Calculated properties

Calculations on Ga4In3Sr11 (space group Fm-3m, cubic) with DFT-PBEsol yield a unit cell volume (Z = 8) of 5024 Å³ and a volume per atom of 34.89 Å³.

With r2SCAN+rVV10, we obtain for MnPbY (space group P6_3/mmc, hexagonal) a volume of the unit cell (6 atoms) of 140.6 Å³.

With DFT-r2SCAN, we obtain for Pd6GaSb (space group P4/mmm) a conventional cell volume of 123.3 Å³ and a number of atoms in the cell of 8.

Calculations on Ca2ZnGaAsO3 (space group P4/nmm) with DFT-r2SCAN yield a cell volume V (16 atoms) of 229.8 Å³.

With DFT-PBEsol, we obtain for pyrite-type gold diantimonide a volume of the conventional unit cell of 296.9 Å³ and a number of atoms in the cell of 12.

Calculations on As2TiZr (space group P-6m2, hexagonal) with DFT-r2SCAN yield a cell volume V of 151.0 Å³, a number of formula units Z of 2 and a volume per atom of 18.87 Å³.

With rev-vdW-DF2, we obtain for Al4FeNi3 (space group P4/mmm, tetragonal) a conventional cell volume (8 atoms) of 94.68 Å³.

With DFT-r2SCAN, we obtain for RuZn5Zr (space group P4/mmm, tetragonal) a unit cell volume of 116.6 Å³, a number of atoms in the cell of 7 and a volume per atom of 16.66 Å³.

With DFT-PBEsol, we obtain for Cu3Au-type Ni3Sn a volume of the unit cell (4 atoms) of 49.74 Å³.

Calculations on TiOsIrAl (space group F-43m) with DFT-r2SCAN yield a cell volume of 224.5 Å³, a number of atoms in the cell of 16 and a volume per atom of 14.03 Å³.

Calculations on H2OSrV (space group I4/mcm, tetragonal) with DFT-r2SCAN yield a unit cell volume of 226.4 Å³, a number of formula units Z of 4 and a volume per atom of 11.32 Å³.

Calculations on NaScTe2 (space group R-3m, rhombohedral) with r2SCAN+rVV10 yield a unit cell volume (hexagonal axes) of 341.3 Å³ and a number of atoms in the cell of 12.

Calculations on ordered Ga0.75Al0.25P0.5Sb0.5 (space group Cmm2, orthorhombic) with DFT (LDA) yield a unit cell volume of 379.4 Å³ and a number of atoms in the cell of 16.

Calculations on O8SnSr4Ti (space group C2/m, monoclinic) with r2SCAN+D3(BJ)-ATM yield a unit-cell volume of 394.5 Å³ and a number of atoms in the cell of 28.

With DFT-PBEsol, we obtain for beta-magnesium arsenide a conventional cell volume of 105.0 Å³, a number of atoms in the cell of 5 and a volume per atom of 21.01 Å³.

Calculations on Al2Cu (space group Cmcm, orthorhombic) with DFT-PBEsol yield a unit cell volume of 170.9 Å³ and a number of atoms in the cell of 12.

With DFT-r2SCAN, we obtain for HfRe4Zr (space group P-3m1, trigonal) a unit-cell volume of 206.8 Å³ and a number of formula units Z of 2.

Calculations on Al5InP6 (space group Cm, monoclinic) with GFN1-xTB (tight binding) yield a cell volume (Z = 2) of 534.9 Å³.

Calculations on SrSnNbN3 (space group Pbcn) with DFT-r2SCAN yield a unit cell volume (Z = 8) of 786.7 Å³ and a volume per atom of 16.39 Å³.

With r2SCAN+U, we obtain for CrF5K3O (space group P-1, triclinic) a unit cell volume (20 atoms) of 326.2 Å³ and a volume per atom of 16.31 Å³.

Calculations on C16H36I8N4O4Pb3 (space group P-1, triclinic) with r2SCAN+rVV10 yield a conventional cell volume of 985.5 Å³ and a number of formula units Z of 1.

With SevenNet-0 (machine-learned potential), we obtain for Ag9Au (space group P4/m, tetragonal) a unit cell volume (10 atoms) of 180.9 Å³ and a volume per atom of 18.09 Å³.

With DFT-HSE06, we obtain for K3BiAs6Se12 (space group P-3) a unit cell volume (22 atoms) of 680.1 Å³.

With DFT-r2SCAN, we obtain for Ga2AlP3 (space group P3m1) a unit-cell volume (Z = 1) of 123.4 Å³ and a volume per atom of 20.57 Å³.

Calculations on La2Mg3Ge3 (space group C2/m) with DFT-r2SCAN yield a volume of the conventional unit cell of 804.8 Å³, a number of formula units Z of 4 and a volume per atom of 25.15 Å³.

With DFT-r2SCAN, we obtain for BaY2F8 (BYF) (space group C2/m, monoclinic) a conventional cell volume (22 atoms) of 308.0 Å³.

Calculations on Ba5PbPd2 (space group I4/mcm, tetragonal) with DFT-r2SCAN yield a conventional cell volume (32 atoms) of 1229 Å³ and a volume per atom of 38.41 Å³.

With DFT-r2SCAN, we obtain for AgO2Y (space group R-3m, rhombohedral) a unit cell volume (hexagonal axes, Z = 3) of 197.9 Å³.

Calculations on LaN3O3SrTa2 (space group R32, rhombohedral) with DFT-HSE06 yield a volume of the conventional unit cell (hexagonal axes, 30 atoms) of 392.7 Å³ and a volume per atom of 13.09 Å³.

With PET-MAD-S 1.6 (machine-learned potential), we obtain for CaHfS2Sb2 (space group P4mm, tetragonal) a volume of the conventional unit cell of 138.2 Å³ and a number of atoms in the cell of 6.

With DFT-r2SCAN, we obtain for Ba3O7Pt2 (space group Cc, monoclinic) a unit cell volume of 1557 Å³ and a number of formula units Z of 8.

With DFT (LDA), we obtain for As2LaLi3 (space group P-3m1, trigonal) a volume of the conventional unit cell (Z = 1) of 108.3 Å³.